Simulation summary

With PET-MAD-S 1.6 (machine-learned potential), we obtain for monoclinic CuS (C2/c) a conventional cell volume (Z = 4) of 130.2 Å³.